Simulation summary

[r2SCAN] AgBa in Pm-3m, #221: conventional cell volume (2 atoms) = 67.90 Å³
[PBE] CoCu in Pm-3m: conventional cell volume (2 atoms) = 22.86 Å³
[SevenNet-0 (machine-learned potential)] Hf2Ba3O7 in I4/mmm, #139: conventional cell volume = 388.5 Å³, number of formula units Z = 2
[r2SCAN] HfMgLuN3 in Imm2, #44: conventional cell volume (12 atoms) = 143.2 Å³, volume per atom = 11.93 Å³
[WC] rock-salt magnesium selenide in Fm-3m, #225: conventional cell volume = 162.6 Å³, number of atoms in the cell = 8, volume per atom = 20.33 Å³
[PBEsol] ZnO in R3m: conventional cell volume (hexagonal axes, 24 atoms) = 284.4 Å³
[r2SCAN] MnY4Se7 in Cm, #8: conventional cell volume (Z = 2) = 602.6 Å³, volume per atom = 25.11 Å³
[r²SCAN+rVV10] Ag3Cs3I2Br4 in I-4m2, #119: conventional cell volume (24 atoms) = 858.0 Å³, volume per atom = 35.75 Å³
[r2SCAN] calciborite (calcium metaborate): conventional cell volume = 579.0 Å³, number of formula units Z = 8
[r²SCAN+rVV10] SrSn2 in R-3m: conventional cell volume (hexagonal axes) = 306.4 Å³, number of formula units Z = 3, volume per atom = 34.04 Å³
[PBE] LaBiFe2O6 in R3: conventional cell volume (hexagonal axes, Z = 3) = 377.4 Å³, volume per atom = 12.58 Å³
[rVV10] AuYGe in P6_3mc, #186: conventional cell volume (6 atoms) = 130.3 Å³, volume per atom = 21.71 Å³
[r2SCAN] Ga2BeLa2O7 in P-42_1m, #113: conventional cell volume = 318.0 Å³, number of atoms in the cell = 24
[r2SCAN] Cu4BiNa2O8 in P2_1/c, #14: conventional cell volume (30 atoms) = 373.5 Å³
[r2SCAN] ThTeCl2 in Pnma, #62: conventional cell volume (Z = 4) = 515.8 Å³
[rev-vdW-DF2] Pt3Zr2S5Se5 in P3m1, #156: conventional cell volume (Z = 1) = 316.3 Å³
[r²SCAN+rVV10] NaF2 in I4/mmm: conventional cell volume (12 atoms) = 155.5 Å³
[r²SCAN+D3(BJ)] TiZr2S2Se4 in P3m1, #156: conventional cell volume (9 atoms) = 210.6 Å³, volume per atom = 23.40 Å³
[Stillinger-Weber (force field)] HgZn5S6 in P3m1, #156: conventional cell volume (12 atoms) = 247.5 Å³, volume per atom = 20.63 Å³
[EAM (force field)] PdCoFe in I4mm, #107: conventional cell volume (Z = 2) = 75.72 Å³
[BEEF-vdW] Bi2Te2O7 in C2/m, #12: conventional cell volume (Z = 2) = 399.3 Å³
[r²SCAN+U] monoclinic MoGd2O6: conventional cell volume = 951.8 Å³, number of formula units Z = 8, volume per atom = 13.22 Å³
[PBEsol] K2TeCl4Br2 in I4/mmm, #139: conventional cell volume = 543.7 Å³, number of formula units Z = 2
[PET-MAD-S 1.6 (machine-learned potential)] barium ruthenium trioxide in P6_3mc, #186: conventional cell volume = 146.5 Å³, number of atoms in the cell = 10